Simulation summary

DFT (r2SCAN) run on La11Mg9Ni4 (Cmmm, #65) finished: unit cell volume (Z = 2) = 1337 Å³, volume per atom = 27.85 Å³
HSE03 run on RuPt2Zn (I-4m2, #119) finished: unit cell volume = 114.5 Å³, number of formula units Z = 2
DFT (r2SCAN) run on Cs2CrF5 (P4/mmm) finished: unit cell volume (Z = 1) = 173.7 Å³, volume per atom = 21.71 Å³
rVV10 run on SnPbSeTe (Pm, #6) finished: unit cell volume (Z = 2) = 260.7 Å³
r2SCAN+rVV10 run on BaMo2As2 (R-3, #148) finished: unit cell volume (hexagonal axes, 45 atoms) = 1188 Å³
SevenNet-l3i5+D3(BJ) (machine-learned potential) run on La2Zr2SiO9 (C2/m) finished: unit cell volume (56 atoms) = 775.6 Å³
r2SCAN+rVV10 run on MnRh2Te4 (C2/m) finished: unit cell volume (14 atoms) = 336.7 Å³
hybrid DFT (HSE06) run on BaCuSn (P4/nmm, #129) finished: unit cell volume (Z = 2) = 175.6 Å³
PET-OMat-S (machine-learned potential) run on Co2AlFe (P4/mmm, #123) finished: unit cell volume (Z = 1) = 46.19 Å³
DFT (r2SCAN) run on Cu3Au-type TiIr3 finished: unit cell volume (4 atoms) = 57.08 Å³
PET-OMat-S (machine-learned potential) run on Cu4SiGeS6 (P1, #1) finished: unit cell volume (12 atoms) = 219.6 Å³
DFT-LDA run on Co5Ge (Cmmm, #65) finished: unit cell volume (Z = 2) = 124.6 Å³
DFT (PBE) run on Ca9Ni (P-3m1, #164) finished: unit cell volume (10 atoms) = 386.5 Å³
optB88-vdW run on WSSe (P-3m1, #164) finished: unit cell volume = 120.0 Å³, number of formula units Z = 2
PET-OMat-S (machine-learned potential) run on TaCo (P4/nmm, #129) finished: unit cell volume = 57.73 Å³, number of atoms in the cell = 4
DFT (r2SCAN) run on HfCu4Al (F-43m) finished: unit cell volume = 325.9 Å³, number of atoms in the cell = 24, volume per atom = 13.58 Å³